First-principles data

With r²SCAN+U+rVV10, we obtain for VBr2 in P-3m1 an isochoric heat capacity (50 K) of 25.8 J/(mol K), an isochoric heat capacity (100 K) of 51.3 J/(mol K), an isochoric heat capacity (200 K) of 67.2 J/(mol K), an isochoric heat capacity (298 K) of 71.1 J/(mol K), an isochoric heat capacity (600 K) of 73.8 J/(mol K) and an isochoric heat capacity (1000 K) of 74.4 J/(mol K).